Q: What does GGA-PBEsol give for tetragonal BaPb3Al2Nb2O12 (I4mm)?
A: The unit cell volume (40 atoms) is 491.0 Å³ and the volume per atom is 12.27 Å³.

Task: estimate the r²SCAN result for hexagonal SrSn2Se5 (P63/mcm).
Answer: unit cell volume 463.4 Å³ and number of atoms in the cell 16

Q: What does r²SCAN give for hexagonal ScPtAl (P-62m)?
A: The unit cell volume is 157.8 Å³ and the number of formula units Z is 3.

Q: What does r2SCAN+rVV10 give for La2Se3 (Pnma)?
A: The unit cell volume (Z = 4) is 559.8 Å³.

Task: estimate the r²SCAN result for triclinic Ca2Bi2(AsO4)(PO4)2Cl (P1).
Answer: unit cell volume (20 atoms) 300.6 Å³

Q: What does DFT-LDA give for monoclinic Ga3InAsSb2P (Pm)?
A: The unit cell volume (8 atoms) is 203.6 Å³.

Task: estimate the DFT-LDA result for galena (lead monosulfide).
Answer: unit cell volume (Z = 4) 199.4 Å³

Task: estimate the r2SCAN+D4 result for Y2N (R-3m).
Answer: unit cell volume (hexagonal axes, 9 atoms) 188.9 Å³

Task: estimate the r²SCAN result for ScNbNi4Al2 (P-6m2).
Answer: unit cell volume 111.1 Å³, number of formula units Z 1 and volume per atom 13.89 Å³

Task: estimate the SevenNet-0 (machine-learned potential) result for tetragonal VMo7 (P4/mmm).
Answer: unit cell volume (8 atoms) 124.9 Å³

Q: What does r2SCAN+D3(BJ) give for HfZr2S3Se3 (P3m1)?
A: The unit cell volume is 215.9 Å³, the number of atoms in the cell is 9 and the volume per atom is 23.99 Å³.

Task: estimate the PET-OMAD-S (machine-learned potential) result for NbIr (P4/mmm).
Answer: unit cell volume (Z = 1) 31.13 Å³ and volume per atom 15.56 Å³